HSE gives S on Cd's site in CdZnS2 [Pna21] a transition level above valence band (+2/+1) of 0.10 eV, a transition level below conduction band (+2/+1) of 2.58 eV, a transition level above valence band (+1/0) of 0.74 eV, a transition level below conduction band (+1/0) of 1.95 eV, a transition level above valence band (0/-1) of 1.75 eV and a transition level below conduction band (0/-1) of 0.93 eV.

r²SCAN predicts that Mg3Ta2O8 [C2/c] has a cohesive energy with spin-orbit coupling of 6.35 eV/atom.

HISS gives Co2MgSc3 [P4/mmm] a magnetic moment of 0.18 μB/atom.

r²SCAN predicts that Ag5AuF8 [I-4] has an electrons per atom (filled shells, Ag 4d) of 9.9, a band centre from the valence band top (filled shells, Ag 4d) of -1.29 eV, an electrons per atom (filled shells, Au 5d) of 8.7, a band centre from the valence band top (filled shells, Au 5d) of -4.66 eV, an electrons per atom (filled shells, F 2p) of 5.6 and a band centre from the valence band top (filled shells, F 2p) of -4.26 eV.

r²SCAN gives BaSi4Sr [Pnma] a rms displacement along one axis at 298 K (Ba) of 0.109 Å, a rms displacement along one axis at 298 K (Sr) of 0.131 Å and a rms displacement along one axis at 298 K (Si) of 0.125 Å.

r²SCAN with HSE06 band edges predicts that the Ge_P defect in orthorhombic cadmium diphosphide (4a site at x = 0.12, y = 0.44, z = 0.35, growth conditions giving the lowest defect formation energy) has a formation energy with Fermi level at valence band top (charge +1) of 0.99 eV, a formation energy with Fermi level at valence band top (charge 0) of 1.08 eV and a formation energy with Fermi level at valence band top (charge -1) of 1.80 eV.

r²SCAN+rVV10 gives Ba2NRhZn [P4/mmm] a plasma frequency of 3.92 eV, a rms Fermi velocity of 5.68 ×10⁵ m/s, a resistivity times mean free path of 19.1 ×10⁻¹⁶ Ω m², a lowest plasma frequency of 3.88 eV, a highest plasma frequency of 4.01 eV and a resistivity times mean free path along best axis of 17.7 ×10⁻¹⁶ Ω m².

DFT-LDA predicts that NbS6Ta2 [P-31m] has a density of states within about 0.2 eV of the Fermi level of 0.528 states/eV per atom.

r²SCAN predicts that InMg3Ni [Pmma] has a unscreened plasma energy of free electrons of 5.24 eV, a least unscreened plasma energy over polarisations of 4.39 eV, a lowest plasmon of 11.78 eV, a plasmonic quality −ε1/ε2 at 633 nm of 0.52, a sunlight absorbed by an opaque piece of 26 % and a daylight through a 10 nm film of 16 %.

r²SCAN+rVV10 predicts that KHgSbS3 [C2/c] has an electrons per atom (filled shells, K 3p) of 6.0, a band centre from the valence band top (filled shells, K 3p) of -13.06 eV, an electrons per atom (filled shells, Hg 5d) of 9.9, a band centre from the valence band top (filled shells, Hg 5d) of -6.17 eV, an electrons per atom (filled shells, Sb 5s) of 1.7 and a band centre from the valence band top (filled shells, Sb 5s) of -8.42 eV.

r²SCAN predicts that Nb5Ga [P2/m] (-0.75% uniaxial strain along [100]) has a volume of 17.5 Å³/atom.

Boltzmann equation in r²SCAN gives Au2CaO4 [I41/a] a share of the lattice thermal conductivity that is tunnelling between modes at 300 K by the Boltzmann equation in r2SCAN of 1.70 %, a ratio of the best direction's lattice thermal conductivity to the worst's at 300 K by the Boltzmann equation in r2SCAN of 1.09, a lattice thermal conductivity in its worst direction at 300 K by the Boltzmann equation in r2SCAN of 10.98 W/(m K), a mean width of the phonons, as a share of their frequency, at 300 K by the Boltzmann equation in r2SCAN of 1.06 % and a mean lattice thermal conductivity in r2SCAN at 300 K of 11.32 W/(m K).

r²SCAN + SOC predicts that electrons in the conduction band of Se2Sr3Te [Immm] has a Seebeck coefficient at 900 K (doping 1e+18 per cm³) of -630 μV/K, a Seebeck coefficient at 900 K (doping 1e+19 per cm³) of -432 μV/K, a Seebeck coefficient at 900 K (doping 1e+20 per cm³) of -239 μV/K and a Seebeck coefficient at 900 K (doping 1e+21 per cm³) of -84 μV/K.

r²SCAN predicts that Ag5Au5Mg2 [C2/m] has a states at the Fermi level per eV per atom of its element (Ag 4d) of 0.041 and a states at the Fermi level per eV per atom of its element (Au 5d) of 0.060.

r²SCAN+rVV10 gives KCuBr2F [P21/m] a nearest neighbours (Cu–F) of 1.85 Å, a nearest neighbours (Cu–Br) of 2.35 Å and a nearest neighbours (K–F) of 2.55 Å.

r²SCAN gives Sr2Fe3O3S2 [Pbam] a rms displacement along one axis at 0 K (Sr) of 0.041 Å, a rms displacement along one axis at 0 K (Fe) of 0.049 Å, a rms displacement along one axis at 0 K (O) of 0.059 Å and a rms displacement along one axis at 0 K (S) of 0.052 Å.